According to PET-OMAD-S (machine-learned potential), Cu2TiP2 (P-3m1) has a lowest zone-center optical phonon frequency (negative if imaginary) of 115.1 cm⁻¹, an average linear thermal expansion coefficient at 300 K of 13.93 ppm/°C, a heat-capacity-weighted average of the mode Grüneisen parameters at 300 K of 2.238, a heat capacity Cp at 300 K of 115.35 J/(mol K) and a standard entropy at 298.15 K of 145.80 J/(mol K).
At the PBEsol level, HfO₄Sn (Pmn2₁) shows a lowest zone-center optical phonon frequency (negative if imaginary) of 87.71 cm⁻¹, an average linear thermal expansion coefficient at 300 K of 8.577 ppm/°C, a heat-capacity-weighted average of the mode Grüneisen parameters at 300 K of 1.645, a heat capacity Cp at 300 K of 114.72 J/(mol K) and a standard entropy at 298.15 K of 111.54 J/(mol K).
According to PET-OMAD-S (machine-learned potential), β-SrCN2 (R-3m) has a lowest zone-center optical phonon frequency (negative if imaginary) of 204.5 cm⁻¹, an average linear thermal expansion coefficient at 300 K of 10.33 ppm/°C, a basal-plane linear expansion coefficient α⊥ at 300 K of 17.55 ppm/°C, a c-axis coefficient of thermal expansion (CTE) at 300 K of -4.106 ppm/°C, a heat-capacity-weighted average of the mode Grüneisen parameters at 300 K of 1.020 and a heat capacity Cp at 300 K of 71.32 J/(mol K).
At the PET-OMAD-S (machine-learned potential) level, Al2B4N5P (R3) shows a lowest zone-center optical phonon frequency (negative if imaginary) of 227.6 cm⁻¹, an average linear thermal expansion coefficient at 300 K of 2.764 ppm/°C, a heat-capacity-weighted average of the mode Grüneisen parameters at 300 K of 0.656, a heat capacity Cp at 300 K of 159.8 J/(mol K) and a standard entropy at 298.15 K of 98.66 J/(mol K).
According to PBEsol, SnSi5C6 (C222) has a lowest zone-center optical phonon frequency (negative if imaginary) of 193.0 cm⁻¹, an average ε∞ of 7.676, an average linear thermal expansion coefficient at 300 K of 2.659 ppm/°C, a heat-capacity-weighted average of the mode Grüneisen parameters at 300 K of 0.752, a heat capacity Cp at 300 K of 175.1 J/(mol K) and a standard entropy at 298.15 K of 124.1 J/(mol K).
According to r2SCAN, Ba2MgB2O6 (R-3m) has a lowest zone-center optical phonon frequency (negative if imaginary) of 65.08 cm⁻¹, an average linear thermal expansion coefficient at 300 K of 13.50 ppm/°C, a heat-capacity-weighted average of the mode Grüneisen parameters at 300 K of 1.588, a heat capacity Cp at 300 K of 192.8 J/(mol K) and a standard entropy at 298.15 K of 211.6 J/(mol K).
At the r2SCAN level, CaMg₃O₄ (Pmmm) shows a lowest zone-center optical phonon frequency (negative if imaginary) of 138.3 cm⁻¹, an average linear thermal expansion coefficient at 300 K of 12.12 ppm/°C, a heat-capacity-weighted average of the mode Grüneisen parameters at 300 K of 1.790, a heat capacity Cp at 300 K of 158.00 J/(mol K) and a standard entropy at 298.15 K of 130.32 J/(mol K).
At the r2SCAN level, ScPdAs (F-43m) shows a lowest zone-center optical phonon frequency (negative if imaginary) of 175.8 cm⁻¹, an average linear thermal expansion coefficient at 300 K of 10.00 ppm/°C, a heat-capacity-weighted average of the mode Grüneisen parameters at 300 K of 1.726, a heat capacity Cp at 300 K of 71.43 J/(mol K) and a standard entropy at 298.15 K of 97.50 J/(mol K).
According to r2SCAN, CaMgTe₂ (R3̄m) has a lowest zone-center optical phonon frequency (negative if imaginary) of 80.28 cm⁻¹, an average linear thermal expansion coefficient at 300 K of 17.14 ppm/°C, a basal-plane linear expansion coefficient α⊥ at 300 K of 17.91 ppm/°C, a c-axis coefficient of thermal expansion (CTE) at 300 K of 15.60 ppm/°C, a heat-capacity-weighted average of the mode Grüneisen parameters at 300 K of 1.692 and a heat capacity Cp at 300 K of 98.88 J/(mol K).
At the PBEsol level, N₂ScY (Pmmm) shows a lowest zone-center optical phonon frequency (negative if imaginary) of 124.3 cm⁻¹, an average linear thermal expansion coefficient at 300 K of 9.335 ppm/°C, a heat-capacity-weighted average of the mode Grüneisen parameters at 300 K of 2.019, a heat capacity Cp at 300 K of 81.60 J/(mol K) and a standard entropy at 298.15 K of 76.28 J/(mol K).
At the PET-OMAD-S (machine-learned potential) level, WC-type NNb (P = 7.5 GPa) shows a lowest zone-center optical phonon frequency (negative if imaginary) of 527.0 cm⁻¹, an average linear thermal expansion coefficient at 300 K of 5.119 ppm/°C, a basal-plane linear expansion coefficient α⊥ at 300 K of 5.845 ppm/°C, a c-axis coefficient of thermal expansion (CTE) at 300 K of 3.667 ppm/°C, a heat-capacity-weighted average of the mode Grüneisen parameters at 300 K of 1.720 and a heat capacity Cp at 300 K of 37.06 J/(mol K). Experimentally, NNb (cubic, Fm-3m) at ambient pressure has a linear thermal expansion coefficient of 10.1 10⁻⁶/K (293 to 1273 K). Experimentally, NNb (phase not stated) at ambient pressure has a linear thermal expansion coefficient of 10.1 10⁻⁶/K (293 to 543 K) and a heat capacity of 38.99 J/(mol K) (298.15 K).
According to PBEsol, tolovkite (IrSSb) (P2₁3) has a lowest zone-center optical phonon frequency (negative if imaginary) of 105.6 cm⁻¹, an average linear thermal expansion coefficient at 300 K of 6.119 ppm/°C, a heat-capacity-weighted average of the mode Grüneisen parameters at 300 K of 1.449, a heat capacity Cp at 300 K of 68.22 J/(mol K) and a standard entropy at 298.15 K of 83.76 J/(mol K).
At the PET-OMAD-S (machine-learned potential) level, AlB3P2Sb2 (Cmm2) shows a lowest zone-center optical phonon frequency (negative if imaginary) of 104.4 cm⁻¹, an average linear thermal expansion coefficient at 300 K of 4.130 ppm/°C, a heat-capacity-weighted average of the mode Grüneisen parameters at 300 K of 0.656, a heat capacity Cp at 300 K of 152.96 J/(mol K) and a standard entropy at 298.15 K of 155.04 J/(mol K).
According to PET-OMAD-S (machine-learned potential), ordered Ga₀.₂₅Al₀.₇₅As (Cm) has a lowest zone-center optical phonon frequency (negative if imaginary) of 58.74 cm⁻¹, an average linear thermal expansion coefficient at 300 K of 1.988 ppm/°C, a heat-capacity-weighted average of the mode Grüneisen parameters at 300 K of 0.247, a heat capacity Cp at 300 K of 44.94 J/(mol K) and a standard entropy at 298.15 K of 60.22 J/(mol K).
At the PET-OMAD-S (machine-learned potential) level, CSi₇ (I4̄2m) shows a lowest zone-center optical phonon frequency (negative if imaginary) of 155.7 cm⁻¹, an average linear thermal expansion coefficient at 300 K of 1.787 ppm/°C, a heat-capacity-weighted average of the mode Grüneisen parameters at 300 K of 0.318, a heat capacity Cp at 300 K of 151.36 J/(mol K) and a standard entropy at 298.15 K of 141.28 J/(mol K).
At the PBEsol level, AgMg₂Y (F4̄3m) shows a lowest zone-center optical phonon frequency (negative if imaginary) of 104.5 cm⁻¹, an average linear thermal expansion coefficient at 300 K of 18.65 ppm/°C, a heat-capacity-weighted average of the mode Grüneisen parameters at 300 K of 1.709, a heat capacity Cp at 300 K of 98.80 J/(mol K) and a standard entropy at 298.15 K of 149.48 J/(mol K).